Calculated properties

Task: estimate the r²SCAN+rVV10 result for RbCaSbCl6 in P312.
Answer: CBM effective mass 1.30 m_e

Q: What does r²SCAN+rVV10 give for K3Bi2NpS6 in C2/m?
A: The CBM effective mass is 0.85 m_e.

Task: estimate the r²SCAN+rVV10 result for Mg2CdBr6 in P-31m.
Answer: CBM effective mass 0.39 m_e

Task: estimate the DFT (LDA) result for CsRbGeBr2Cl2 in I4mm.
Answer: CBM effective mass 0.14 m_e

Q: What does DFT-r2SCAN give for Tl3PaF7 in Cm?
A: The CBM effective mass is 1.10 m_e.

Q: What does mBJ give for Al8P5As3 in Amm2 (remark: doubtful)?
A: The CBM effective mass is 0.36 m_e.

Task: estimate the DFT-r2SCAN result for TaP2O7 in P2_1.
Answer: CBM effective mass 3.10 m_e

Q: What does r²SCAN+D3(BJ) give for Hf2ZrSnS8 in P1 (remark: doubtful)?
A: The CBM effective mass is 0.54 m_e.

Q: What does r²SCAN+rVV10 give for CsK2Cu3P2 in R-3m?
A: The CBM effective mass is 0.40 m_e.

Q: What does TM give for RbNa2H2F in I4/mmm?
A: The CBM effective mass is 1.11 m_e.

Q: What does OFR2 give for BaSrSn2Te4 in P2/m?
A: The CBM effective mass is 0.22 m_e.

Task: estimate the DFT-HSE06 result for KGaPbS4 in I-4.
Answer: CBM effective mass 0.73 m_e

Task: estimate the r²SCAN+rVV10 result for C13H11AgClN3 in P-1.
Answer: CBM effective mass 7.30 m_e

Q: What does r²SCAN+rVV10 give for Cs3H2I3 in P-1?
A: The CBM effective mass is 0.47 m_e.

Task: estimate the DFT-r2SCAN result for RbK3Mg2Sn2 in Pm.
Answer: CBM effective mass 0.44 m_e

Task: estimate the MS-B86bl result for AgInGeS4 in I-4.
Answer: CBM effective mass 0.25 m_e

Q: What does r²SCAN+rVV10 give for stannite Ag2CdGeSe4?
A: The CBM effective mass is 0.07 m_e.

Q: What does DFT-r2SCAN give for NaRa2AmO6 in Fm-3m?
A: The CBM effective mass is 27.00 m_e.

Q: What does DFT (LDA) give for KPN2 in Fd-3m?
A: The CBM effective mass is 0.48 m_e.

Q: What does AM05 give for NaYSSe in R3m?
A: The CBM effective mass is 0.53 m_e.

Q: What does BEEF-vdW give for LiCdPSe4 in I-4 (remark: doubtful)?
A: The CBM effective mass is 1.48 m_e.

Task: estimate the DFT (LDA) result for C14H8S2 in P2_1/c.
Answer: CBM effective mass 2.17 m_e

Task: estimate the DFT-PBEsol result for PbSnMgTe3 in C2/m (C2 order with 57% unlike pairs) (remark: doubtful).
Answer: CBM effective mass 0.23 m_e

Task: estimate the DFT-r2SCAN result for CaLaMgNbO6 in Cm.
Answer: CBM effective mass 2.10 m_e

Task: estimate the r²SCAN+U result for SnMo(PO4)2 in C2/m.
Answer: CBM effective mass 11.00 m_e

Q: What does DFT-r2SCAN give for IrSe2F in C2/m?
A: The CBM effective mass is 0.40 m_e.

Q: What does DFT-r2SCAN give for K2NaNpF6 in P2_1/c?
A: The CBM effective mass is 0.63 m_e.

Q: What does DFT-r2SCAN give for SrSbAsO6 in P-31m?
A: The CBM effective mass is 0.53 m_e.

Task: estimate the r²SCAN+rVV10 result for NH4AlCl4 in I41/a.
Answer: CBM effective mass 0.44 m_e

Task: estimate the DFT-PBEsol result for CuAuGa2S4 in I-4.
Answer: CBM effective mass 0.08 m_e

Q: What does r²SCAN+U+rVV10 give for TlMnGe2Cl8 in P-1?
A: The CBM effective mass is 39.00 m_e.

Task: estimate the DFT-r2SCAN result for monoclinic BaBiO3 in C2/m.
Answer: CBM effective mass 0.25 m_e